Calculated properties

a hydrogen-like model (on r2SCAN's band mass) run on zinc-blende SiC, Mg in an interstitial position (remark: a hydrogen-like estimate) finished: donor level below the CBM = 0.04 eV, depth of the defect's deepest level from the nearer band edge = 0.17 eV
r2SCAN, against HSE06's band edges run on Y₃AlO₆ (Cmc2₁, orthorhombic), O self-interstitial finished: donor level below the CBM = 5.61 eV, acceptor transition level relative to the valence band maximum = 2.45 eV, depth of the defect's deepest level from the nearer band edge = 2.45 eV
r2SCAN, against HSE06's band edges run on SrMg2Bi2 (P-3m1), interstitial H finished: donor level below the CBM = 0.82 eV, depth of the defect's deepest level from the nearer band edge = 0.25 eV, acceptor transition level relative to the valence band maximum = 0.25 eV, formation energy of interstitial H⁺ with the Fermi level at the valence band maximum = 1.47 eV
r2SCAN, against HSE06's band edges run on Hf₇SiO₁₆ (P1, triclinic), C in an interstitial position finished: donor level below the CBM = 2.58 eV, depth of the defect's deepest level from the nearer band edge = 2.93 eV
r2SCAN, against HSE06's band edges run on CaTa4O11 (P6322), Tc on Ta's site finished: donor level below the CBM = 2.74 eV, acceptor transition level relative to the valence band maximum = 2.65 eV, depth of the defect's deepest level from the nearer band edge = 2.46 eV
r2SCAN, against HSE06's band edges run on pyrochlore Sc2Si2O7 (Fd-3m), interstitial Ar finished: donor level below the CBM = 3.98 eV, depth of the defect's deepest level from the nearer band edge = 1.69 eV
r2SCAN, against HSE06's band edges run on Lu₂Mo₄O₁₅ (P2₁/c, monoclinic), Cl in an interstitial position finished: donor level below the CBM = 2.84 eV, acceptor transition level relative to the valence band maximum = 1.93 eV, depth of the defect's deepest level from the nearer band edge = 1.93 eV
r2SCAN, against HSE06's band edges run on FeSi₁₆C₁₅ (Cm, monoclinic), Fe-site Mn finished: donor level below the CBM = 1.09 eV, acceptor transition level relative to the valence band maximum = 2.32 eV, depth of the defect's deepest level from the nearer band edge = 1.35 eV
r2SCAN, against HSE06's band edges run on CaGeO3 wollastonite (P-1), Mn on Ge's site finished: donor level below the CBM = 2.86 eV, acceptor transition level relative to the valence band maximum = 3.52 eV, depth of the defect's deepest level from the nearer band edge = 2.56 eV
r2SCAN, against HSE06's band edges run on Sr₃Al₂O₆ (I4/mmm, tetragonal), H in an interstitial position finished: donor level below the CBM = 2.09 eV, depth of the defect's deepest level from the nearer band edge = 1.56 eV, acceptor transition level relative to the valence band maximum = 1.56 eV, formation energy of interstitial H⁺ with the Fermi level at the valence band maximum = -0.50 eV
a hydrogen-like model (on r2SCAN's band mass) run on Sr₄Ti₃O₁₀ (I4/mmm, tetragonal), Ga in an interstitial position (remark: a hydrogen-like estimate) finished: donor level below the CBM = 0.00 eV, depth of the defect's deepest level from the nearer band edge = 0.01 eV
r2SCAN, against HSE06's band edges run on PbZrO3 (Pbam), interstitial S finished: donor level below the CBM = 2.28 eV, acceptor transition level relative to the valence band maximum = 2.07 eV, depth of the defect's deepest level from the nearer band edge = 1.79 eV